Computed values

Task: estimate the MS-B86bl result for La<sub>3</sub>RuBi (space group R3m, rhombohedral).
Answer: conventional cell volume (hexagonal axes) 486.8 Å³ and number of formula units Z 3